Simulation summary

Calculations on monoclinic NbRbB₂O₆ in Cc with r2SCAN yield a maximum thickness-mode coupling k_t² for longitudinal bulk acoustic waves of 25.1 %, a maximum longitudinal piezoelectric strain coefficient of 21.3 pC/N, a maximum longitudinal piezoelectric stress coefficient of 1.44 C m⁻², a largest transverse piezoelectric stress coefficient e31,f of a film clamped in plane of 0.73 C m⁻², a largest g33 over all crystal orientations of 167.0 mV m/N and a highest thin-film figure of merit for energy harvesting (e31,f²/ε) of 4.5 GPa.
Calculations on orthorhombic MgCa₂N₂ in Cmc2₁ with r²SCAN+rVV10 yield a maximum thickness-mode coupling k_t² for longitudinal bulk acoustic waves of 1.5 %, a maximum longitudinal piezoelectric strain coefficient of 5.5 pC/N, a maximum longitudinal piezoelectric stress coefficient of 0.55 C m⁻², a largest transverse piezoelectric stress coefficient e31,f of a film clamped in plane of 0.55 C m⁻², a largest g33 over all crystal orientations of 39.0 mV m/N and a highest thin-film figure of merit for energy harvesting (e31,f²/ε) of 1.9 GPa.
With r2SCAN, we obtain for Ba2Sr2Ti3GeO12 in Pn-3m a maximum thickness-mode coupling k_t² for longitudinal bulk acoustic waves of 22.7 %, a maximum longitudinal piezoelectric strain coefficient of 67.0 pC/N, a maximum longitudinal piezoelectric stress coefficient of 11.01 C m⁻², a largest transverse piezoelectric stress coefficient e31,f of a film clamped in plane of 8.76 C m⁻², a largest g33 over all crystal orientations of 26.5 mV m/N and a highest thin-film figure of merit for energy harvesting (e31,f²/ε) of 28.3 GPa.
Calculations on cubic Al₃Na₄Ge₃O₁₂Cl in P4̄3n with r2SCAN yield a maximum thickness-mode coupling k_t² for longitudinal bulk acoustic waves of 1.3 %, a maximum longitudinal piezoelectric strain coefficient of 3.9 pC/N, a maximum longitudinal piezoelectric stress coefficient of 0.24 C m⁻², a largest transverse piezoelectric stress coefficient e31,f of a film clamped in plane of 0.21 C m⁻², a largest g33 over all crystal orientations of 84.5 mV m/N and a highest thin-film figure of merit for energy harvesting (e31,f²/ε) of 1.0 GPa.